First-principles data

Task: estimate the r²SCAN result for rhombohedral Cd2YPO6 (R-3).
Answer: unit-cell volume (hexagonal axes, 30 atoms) 336.1 Å³

Q: What does r²SCAN give for hexagonal Os3NiY2 (P6_3/mmc)?
A: The unit cell volume is 207.6 Å³ and the number of formula units Z is 2.

Task: estimate the SOGGA result for tetragonal In4Ge2TeS (I-4).
Answer: cell volume 470.6 Å³ and number of formula units Z 2

Task: estimate the CHGNet 0.3.0+D3(BJ) (machine-learned potential) result for 1T-HfSe2 (P-3m1).
Answer: unit-cell volume (Z = 1) 71.66 Å³ and volume per atom 23.89 Å³

Task: estimate the PET-OMat-S+D3(BJ) (machine-learned potential) result for hexagonal MoWTe4 (P-6m2).
Answer: unit cell volume (6 atoms) 146.0 Å³ and volume per atom 24.33 Å³

Task: estimate the MACE-MPA-0 (machine-learned potential) result for cubic Cd2Ti6C (Fm-3m).
Answer: unit cell volume (36 atoms) 585.0 Å³ and volume per atom 16.25 Å³

Task: estimate the r²SCAN result for RbCaO3(O2)2 (Pm).
Answer: unit cell volume 141.4 Å³ and number of atoms in the cell 9

Task: estimate the PBEsol result for rhombohedral SrBaPBr (R3m).
Answer: unit cell volume (hexagonal axes) 398.6 Å³ and number of formula units Z 3

Task: estimate the r²SCAN result for monteponite (CdO).
Answer: unit cell volume (8 atoms) 105.3 Å³

Task: estimate the r²SCAN result for ScMnCo2 (P3m1).
Answer: unit-cell volume 167.4 Å³, number of atoms in the cell 12 and volume per atom 13.95 Å³

Task: estimate the PBEsol result for LiC (I41/acd).
Answer: conventional cell volume 367.7 Å³ and number of formula units Z 16

Task: estimate the r²SCAN result for orthorhombic Al5Ta3 (Fmm2).
Answer: unit cell volume (Z = 4) 530.8 Å³